Calculated properties

In$_{3}$AlSb$_{4}$ (P$\bar{4}$3m), point defect Si$_\text{Al}$ / HSE06 / E(+1/0) - E$_{VBM}$: 0.84 eV / E$_{CBM}$ - E(+1/0): 0.00 eV
Cu$_{3}$GeF$_{8}$ (C222) / r²SCAN+U / magnetic polarization J: 0.071 T / spin polarisation at the Fermi level: -100 %
alpha-niobium dioxide / G0W0@r²SCAN, with spin-orbit coupling where it matters, averaged at 300 K, over all directions / ⟨m$_{e}$*⟩ (G₀W₀): 2.14 m₀
CaMg$_{5}$P$_{4}$ (P$\bar{3}$m1), +0.8% biaxial strain in the (0001) plane / PBEsol / lowest zone-center optical phonon frequency (negative if imaginary): 89.45 cm⁻¹ / average high-frequency dielectric constant: 8.788 / polarization-averaged long-wavelength refractive index: 2.964 / birefringence (n$_{e}$ − n$_{o}$): 0.104
CuAu2InO6 (C2/c) / HSE06 + SOC / undoped Seebeck coefficient at 900 K in the density-of-states scattering model: -728 uV/K
ZrHg3 (Pm-3m), (111) surface, ending in ZrHg3 over ZrHg3 / r²SCAN / Hg surface-atom displacement along the outward normal, referenced to the slab center: 0.21 angstrom / Zr surface-atom displacement along the outward normal, referenced to the slab center: -0.37 angstrom
(21$\bar{3}$1)-oriented Pd$_{3}$S$_{8}$ surface (R$\bar{3}$) / r²SCAN / surface energy: 0.39 J/m^2
(101)-oriented ThCr2Si2-type LaPd$_{2}$As$_{2}$ surface, As termination above Pd / r²SCAN / azimuthally averaged tensile surface stress: 1.0 N/m
Sc$_{3}$ZrO$_{6}$ (P2$_{1}$/m) / r²SCAN / volume: 11.1 Å³ per atom
Fe$_{6}$AlSi$_{5}$ (Immm) / r²SCAN / resistivity–mean free path product along the worst axis: 19.9 ×10⁻¹⁶ Ω m²
Rb$_{2}$Ca$_{2}$NpO$_{6}$ (C2/m) / r²SCAN / magnetic moment on the neptunium atom: 1.03 Bohr magnetons
FeMn$_{2}$S$_{4}$ (C2/m) / r²SCAN (remark: doubtful: the cell isn't fully relaxed) / formation energy: -0.73 eV atom⁻¹
Ca$_{2}$YZn$_{9}$ (R$\bar{3}$m) / r²SCAN / number of electrons in occupied 4d states per Y atom: 2.8 / yttrium 4d band centre (filled states only, Fermi level at zero): -2.06 eV / number of electrons in occupied 3d states per Zn atom: 10 / zinc 3d band centre (filled states only, Fermi level at zero): -7.52 eV
AgCuAl2 (Pmmm) / LDA / lowest zone-center optical phonon frequency (negative if imaginary): 59.11 cm⁻¹
Sr$_{3}$Ca$_{3}$SnS$_{8}$ (R$\bar{3}$m), n-type carriers / r²SCAN + SOC / thermoelectric power (TEP) at 600 K with doping of 1e+18 per cubic centimetre: -463 uV/K / thermoelectric power (TEP) at 600 K with doping of 1e+19 per cubic centimetre: -269 uV/K / thermoelectric power (TEP) at 600 K with doping of 1e+20 per cubic centimetre: -106 uV/K
Ni$_{2}$In$_{3}$ (P$\bar{3}$m1), +1% biaxial strain in the (11-20) plane / MS0 / DOS within ~0.2 eV of E$_{F}$: 0.318 states/eV per atom
MgMnC$_{2}$O$_{6}$ (R$\bar{3}$), -1.5% biaxial strain in the (10-10) plane / HSE06 / lowest zone-center optical phonon frequency (negative if imaginary): 176.3 cm⁻¹
W4Ag (I4/m) / HISS (remark: without LO-TO splitting) / highest optical phonon frequency at Γ: 208 cm⁻¹
LaTa7O19 (P-6c2) / r²SCAN / max. EO coefficient r$_{ij}$: 0.39 pm/V / maximum electro-optic figure of merit n³r: 4.40 pm/V / largest electro-optic n³r normalised to the permittivity along the field: 0.13 pm/V
Ga$_{3}$Al$_{5}$As$_{8}$ (R3m) / PBEsol / formation energy: -0.39 eV atom⁻¹
Cs$_{2}$UO$_{2}$F$_{4}$ (C2/m) / r²SCAN / mean atoms-in-molecules (AIM) basin volume for Cs: 34.4 Å^3 / mean atoms-in-molecules (AIM) basin volume for U: 14.7 Å^3 / mean atoms-in-molecules (AIM) basin volume for O: 17.5 Å^3 / mean atoms-in-molecules (AIM) basin volume for F: 16.5 Å^3
Fe$_{3}$Mo$_{3}$Ge$_{2}$ (R32) / PBEsol / formation energy: -0.01 eV atom⁻¹
Ba2RuIrO6 (R-3m) / r²SCAN / calculated density: 8.01 g cm⁻³
Co2PtNi (I4/mmm) / EAM (force field) / lowest zone-center optical phonon frequency (negative if imaginary): 147.7 cm⁻¹